DFT results

Within r2SCAN meta-GGA, a (0001)-oriented Pd₃Ni surface (space group P6₃/mmc) (6.6 Å slab) is found to have a mean nearest-neighbour (NN) spacing of 2.645 angstrom, a film thickness (nucleus to nucleus) of 4.428 angstrom and a closest atom–atom distance of 2.583 angstrom.
CaPbTe2 (space group P4/mmm) (on the lattice of CaSnTe2) was studied in HSE06 hybrid DFT, where its mean nearest-neighbour (NN) spacing equals 3.182 angstrom and its Pb-site bond length averaged over the 6 nearest neighbours equals 3.190 angstrom.
Rb₂ReCl₆ (space group Fm3̄m) (constrained to the K₂ReCl₆ lattice) was studied in r2SCAN meta-GGA, where its mean nearest-neighbour (NN) spacing equals 2.612 angstrom and its Rb-site bond length averaged over the 12 nearest neighbours equals 3.483 angstrom.
Within r2SCAN meta-GGA, Rb2AgInCl6 (space group Fm-3m) (on the lattice of Rb2AgGaCl6) is found to have a mean nearest-neighbour (NN) spacing of 2.715 angstrom and an In-site bond length averaged over the 6 nearest neighbours of 2.483 angstrom.
Within r2SCAN meta-GGA, MgTiO₃ (space group R32) (constrained to the MgHfO₃ lattice) is found to have a mean nearest-neighbour (NN) spacing of 2.030 angstrom and a Ti-site bond length averaged over the 6 nearest neighbours of 2.074 angstrom.
LiAgCu₄Ga₂S₈ (space group Amm2) (+2% (010) biaxial strain, out-of-plane dimension fixed) was studied in r2SCAN meta-GGA, where its mean nearest-neighbour (NN) spacing equals 2.308 angstrom, its distance from gallium to the closest atom in its first coordination shell equals 2.282 angstrom and its longest Ga bond length in the first coordination shell equals 2.329 angstrom.
Sr₃Ta₂O₈ (space group R3̄m) (constrained to the Ba₃Ta₂O₈ lattice) was studied in r2SCAN meta-GGA, where its mean nearest-neighbour (NN) spacing equals 2.038 angstrom and its Sr-site bond distance averaged over the first neighbor shell equals 2.708 angstrom.
Ta₃W₂ (space group I4/mmm) (constrained to the Ta₃Nb₂ lattice) was studied in r2SCAN meta-GGA, where its mean nearest-neighbour (NN) spacing equals 2.828 angstrom and its W-site bond length averaged over the 8 nearest neighbours equals 2.841 angstrom.
Within r2SCAN meta-GGA, TiZr₂C₂ (space group Immm) (constrained to the HfZr₂C₂ lattice) is found to have a mean nearest-neighbour (NN) spacing of 2.292 angstrom and a Ti-site bond length averaged over the 4 nearest neighbours of 2.291 angstrom.
Within r2SCAN meta-GGA, BaCuGaSn2 (space group I4mm) (on the lattice of BaPtGaSn2) is found to have a mean nearest-neighbour (NN) spacing of 2.790 angstrom and a Cu-site bond length averaged over the 5 nearest neighbours of 2.676 angstrom.
Within r2SCAN meta-GGA, Li2O (space group Fm-3m) (+6.75% shear strain between [001] and [110]) is found to have a mean nearest-neighbour (NN) spacing of 1.923 angstrom, a distance from oxygen to the closest atom in its first coordination shell of 1.923 angstrom and a longest O bond length in the first coordination shell of 2.043 angstrom.
Within HSE06 hybrid DFT, the (110) surface of RbKCdO2 (space group I4mm) (11.3 Å film) is found to have a mean nearest-neighbour (NN) spacing of 2.276 angstrom, a film thickness (nucleus to nucleus) of 8.806 angstrom and a closest atom–atom distance of 1.970 angstrom.
Within r2SCAN meta-GGA, a (112̄0)-oriented Ta₂VC₂ surface (space group R3̄m) (9.2 Å slab) is found to have a mean nearest-neighbour (NN) spacing of 2.064 angstrom, a film thickness (nucleus to nucleus) of 7.680 angstrom and a closest atom–atom distance of 1.961 angstrom.
Pt₂Cu₃ (space group R3̄m) (+2.4% (0001) biaxial strain, out-of-plane dimension fixed) was studied in r2SCAN meta-GGA, where its mean nearest-neighbour (NN) spacing equals 2.612 angstrom, its distance from platinum to the closest atom in its first coordination shell equals 2.670 angstrom and its longest Pt bond length in the first coordination shell equals 2.757 angstrom.
a (110)-oriented CoPdAs₆ surface (space group C2/m) (8.9 Å slab) was studied in DFT (PBEsol), where its mean nearest-neighbour (NN) spacing equals 2.325 angstrom, its film thickness (nucleus to nucleus) equals 7.909 angstrom and its closest atom–atom distance equals 2.183 angstrom.
a (010)-oriented NaLiTe surface (space group Pnma) (4.6 Å slab) was studied in HSE06 hybrid DFT, where its mean nearest-neighbour (NN) spacing equals 2.772 angstrom, its film thickness (nucleus to nucleus) equals 2.108 angstrom and its closest atom–atom distance equals 2.715 angstrom.